formula  space group  functional  result
AgNpSb$_2$  P4/nmm, No. 129  DFT (r2SCAN)  total DOS at the Fermi energy calculated with SOC 0.19 per eV per atom
NiPt$_6$Rh  P4/mmm, No. 123  DFT (r2SCAN)  total DOS at the Fermi energy calculated with SOC 1.19 per eV per atom; E$_{coh}$ (SOC) 5.14 eV/atom
BiMg$_5$Pd$_6$  Cmmm, No. 65  DFT (r2SCAN)  total DOS at the Fermi energy calculated with SOC 0.35 per eV per atom
AsBa$_2$BiSn  P2$_1$/m, No. 11  r2SCAN+rVV10  total DOS at the Fermi energy calculated with SOC 0.10 per eV per atom
Nb$_5$W$_3$  P4/mmm, No. 123  DFT (r2SCAN)  total DOS at the Fermi energy calculated with SOC 0.82 per eV per atom; E$_{coh}$ (SOC) 6.84 eV/atom
AuPd$_2$W  R$\bar{3}$m, No. 166  DFT (r2SCAN)  total DOS at the Fermi energy calculated with SOC 0.86 per eV per atom
Hf4RuIr3  I4/mmm  DFT (r2SCAN)  total DOS at the Fermi energy calculated with SOC 0.49 per eV per atom; E$_{coh}$ (SOC) 7.11 eV/atom
Au$_2$Mg$_4$Sn  R$\bar{3}$m, No. 166  DFT (r2SCAN)  total DOS at the Fermi energy calculated with SOC 0.33 per eV per atom
Ir$_4$SnZn$_2$Zr  P4/mmm, No. 123  DFT (r2SCAN)  total DOS at the Fermi energy calculated with SOC 0.24 per eV per atom
InNi$_4$Sn$_6$  I$\bar{4}$2m, No. 121  DFT (r2SCAN)  total DOS at the Fermi energy calculated with SOC 0.53 per eV per atom
LaAtBr  Cmcm  r2SCAN+rVV10  total DOS at the Fermi energy calculated with SOC 0.34 per eV per atom
Bi$_2$FeZr$_6$  P$\bar{6}$2m, No. 189  DFT (r2SCAN)  total DOS at the Fermi energy calculated with SOC 0.63 per eV per atom